Simulation summary

We ran hybrid DFT (HSE06) on BaBiCuTe3 (#62) and found that its net moment per formula unit is 0.00 μB. When RaSn(BO3)2 (R-3) is calculated with r2SCAN+rVV10, the net moment per formula unit is 0.00 μB. When GdGaTiO5 (#55) is calculated with r2SCAN+U (remark: the magnetic order is undecided), the net moment per formula unit is 0.00 μB. We ran DFT (r2SCAN) on Fe2TiAl (#123) and found that its net moment per formula unit is 2.66 μB. We ran r2SCAN+rVV10 on MgIn9 (#10) and found that its net moment per formula unit is 0.00 μB. We ran r2SCAN+U on Cu3NiO6 (Ibca) and found that its net moment per formula unit is 0.93 μB. We ran DFT-PBE on GaPO4 (#7) and found that its net moment per formula unit is 0.00 μB. When Ru2NiCu3 (#164) is calculated with DFT-PBE (remark: another spin order may be lower), the net moment per formula unit is 0.69 μB. We ran DFT (r2SCAN) on B2 TiCo and found that its net moment per formula unit is 0.86 μB. We ran DFT (r2SCAN) on ScGa2 (#65) and found that its net moment per formula unit is 0.00 μB. We ran DFT (r2SCAN) on Co2GaGe (#225) and found that its net moment per formula unit is 1.45 μB. We ran DFT (r2SCAN) on α-Sr2VO4 (remark: other calculations of this phase find no net moment) and found that its net moment per formula unit is 1.00 μB. When MoBiF6 (#148) is calculated with DFT-PBEsol, the net moment per formula unit is 3.00 μB. We ran DFT-PBEsol on Fe2CoPt8 (C2/m) and found that its net moment per formula unit is 10.17 μB. We ran DFT (r2SCAN) on ThSe (#225) and found that its net moment per formula unit is 0.00 μB. We ran DFT (r2SCAN) on Pd2AuAl (P4/mmm) and found that its net moment per formula unit is 0.00 μB. When SrCoPdO6 (#149) is calculated with N12 (remark: another spin order may be lower), the net moment per formula unit is 3.00 μB. When LaCuIn (P-62m) is calculated with DFT (r2SCAN), the net moment per formula unit is 0.00 μB. We ran DFT-PBEsol on CaCoN (#131) and found that its net moment per formula unit is 0.00 μB. We ran r2SCAN+rVV10 on Mg5Te4Se (#156) and found that its net moment per formula unit is 0.00 μB. When orthorhombic LaFeO3 (#62) is calculated with HSE06+D3 (remark: in its own antiferromagnetic order), the net moment per formula unit is 0.00 μB. We ran r2SCAN+rVV10 on Sr2CrRuO6 (#148) and found that its net moment per formula unit is 0.00 μB. We ran DFT-PBEsol on Fe4Ni (I4/mmm) (remark: another spin order may be lower) and found that its net moment per formula unit is 10.32 μB. We ran DFT (r2SCAN) on V3CP (#63) and found that its net moment per formula unit is 0.00 μB.